| crystal | space group | system | functional | result |
|---|---|---|---|---|
| Sc2Te3 | Fddd | Sc vacancy, site 16g at 0.12 0.12 0.37, in the growth that favours it most | r2SCAN+rVV10 with HSE06 band edges | formation energy in the 0 charge state with the Fermi level at the valence band maximum 1.70 eV; formation energy in the -1 charge state with the Fermi level at the valence band maximum 1.71 eV; formation energy in the -2 charge state with the Fermi level at the valence band maximum 1.74 eV; formation energy in the -3 charge state with the Fermi level at the valence band maximum 1.81 eV |
| Ag2CuPSe4 | I-4 | (001) surface, ending in Ag (out of AgCu) over 2 Se and, on the other side, ending in Cu (out of AgCu) over 2 Se | DFT-r2SCAN | average surface energy 0.26 J m⁻²; mean surface stress (f_xx + f_yy)/2 (tension positive) 0.4 N/m |
| hexagonal-diamond Ge | P63/mmc | +1.5% biaxial strain in the (11-20) plane | rSCAN | strain energy E_s 5.692 meV atom⁻¹; ⟨σ_∥⟩ (tension positive) 2.385 GPa |
| CeOAt | P4/nmm | - | r2SCAN+rVV10 | volume 27.0 Å3/atom |